{"compound": "Gd2Mo4O15 (1-10) surface", "space_group": "P-1", "system": "top layer O, then Gd and O", "method": "r2SCAN", "Gd magnetic moment (topmost sites, within atomic spheres) [μ_B]": 6.80}
{"compound": "ZrMnIr (101) surface", "space_group": "Imma", "system": "top layer half a layer of Mn, then Zr", "method": "r2SCAN", "Mn magnetic moment (topmost sites, within atomic spheres) [μ_B]": 4.16}